DFT-r2SCAN predicts that Ag2Al2Se3S (space group C2) has a piezoelectric stress coefficient e33 maximized over crystal orientation of 0.30 C/m², a largest longitudinal piezoelectric modulus d of 7.0 pC/N, a largest shear piezoelectric modulus d of 18.0 pC/N, a longitudinal g_max of 89.6 mV m/N, a square of the maximum thickness-mode electromechanical coupling factor of 1.4 % and a highest electromechanical coupling k² in the thickness-shear mode of 4.9 %.

DFT-r2SCAN gives zinc-blende ZnS (space group F-43m, no. 216) a piezoelectric stress coefficient e33 maximized over crystal orientation of 0.15 C/m², a largest longitudinal piezoelectric modulus d of 1.5 pC/N, a largest shear piezoelectric modulus d of 2.5 pC/N, a hydrostatic piezoelectric strain coefficient (magnitude) of 0.0 pC/N, a longitudinal g_max of 19.2 mV m/N and a square of the maximum thickness-mode electromechanical coupling factor of 0.2 %.

r2SCAN+U and HSE06 predicts that CaY2MoO6 (space group P1) has a piezoelectric stress coefficient e33 maximized over crystal orientation of 0.93 C/m², a largest longitudinal piezoelectric modulus d of 6.1 pC/N, a largest shear piezoelectric modulus d of 7.3 pC/N, a hydrostatic piezoelectric strain coefficient (magnitude) of 4.9 pC/N, a longitudinal g_max of 45.0 mV m/N and a square of the maximum thickness-mode electromechanical coupling factor of 3.7 %.

DFT-r2SCAN gives Al4CO4 (space group Cmc21) a piezoelectric stress coefficient e33 maximized over crystal orientation of 0.44 C/m², a largest longitudinal piezoelectric modulus d of 2.2 pC/N, a largest shear piezoelectric modulus d of 3.7 pC/N, a hydrostatic piezoelectric strain coefficient (magnitude) of 1.0 pC/N, a longitudinal g_max of 40.9 mV m/N and a square of the maximum thickness-mode electromechanical coupling factor of 1.4 %.

DFT-r2SCAN predicts that Pr(HCO2)3 (praseodymium(III) formate) (space group R3m, no. 160) has a piezoelectric stress coefficient e33 maximized over crystal orientation of 0.36 C/m², a largest longitudinal piezoelectric modulus d of 6.1 pC/N, a largest shear piezoelectric modulus d of 11.9 pC/N, a hydrostatic piezoelectric strain coefficient (magnitude) of 2.4 pC/N, a longitudinal g_max of 96.5 mV m/N and a square of the maximum thickness-mode electromechanical coupling factor of 2.0 %.

DFT-r2SCAN gives Ta2RuPtSn2 (space group I-42d, no. 122) a piezoelectric stress coefficient e33 maximized over crystal orientation of 0.96 C/m², a largest longitudinal piezoelectric modulus d of 5.9 pC/N, a largest shear piezoelectric modulus d of 10.9 pC/N, a hydrostatic piezoelectric strain coefficient (magnitude) of 0.0 pC/N, a longitudinal g_max of 23.4 mV m/N and a square of the maximum thickness-mode electromechanical coupling factor of 1.3 %.

DFT-r2SCAN predicts that MgZnSi2P4 (space group I-4, no. 82) has a piezoelectric stress coefficient e33 maximized over crystal orientation of 0.11 C/m², a largest longitudinal piezoelectric modulus d of 1.0 pC/N, a largest shear piezoelectric modulus d of 1.7 pC/N, a hydrostatic piezoelectric strain coefficient (magnitude) of 0.0 pC/N, a longitudinal g_max of 10.0 mV m/N and a square of the maximum thickness-mode electromechanical coupling factor of 0.1 %.

DFT-r2SCAN predicts that Cu2ZnSiSe2S2 (space group C2, no. 5) has a piezoelectric stress coefficient e33 maximized over crystal orientation of 0.06 C/m², a largest longitudinal piezoelectric modulus d of 0.7 pC/N, a largest shear piezoelectric modulus d of 1.6 pC/N, a hydrostatic piezoelectric strain coefficient (magnitude) of 0.2 pC/N, a longitudinal g_max of 8.1 mV m/N and a square of the maximum thickness-mode electromechanical coupling factor of 0.0 %.

r2SCAN+rVV10 and r2SCAN gives Al2SnTe (space group I-42d) a piezoelectric stress coefficient e33 maximized over crystal orientation of 0.23 C/m², a largest longitudinal piezoelectric modulus d of 3.4 pC/N, a largest shear piezoelectric modulus d of 6.3 pC/N, a hydrostatic piezoelectric strain coefficient (magnitude) of 0.0 pC/N, a longitudinal g_max of 28.7 mV m/N and a square of the maximum thickness-mode electromechanical coupling factor of 0.5 %.

DFT-r2SCAN predicts that BaGeB2S6 (space group P1, no. 1) has a piezoelectric stress coefficient e33 maximized over crystal orientation of 0.55 C/m², a largest longitudinal piezoelectric modulus d of 12.9 pC/N, a largest shear piezoelectric modulus d of 25.7 pC/N, a hydrostatic piezoelectric strain coefficient (magnitude) of 4.5 pC/N, a longitudinal g_max of 135 mV m/N and a square of the maximum thickness-mode electromechanical coupling factor of 3.0 %.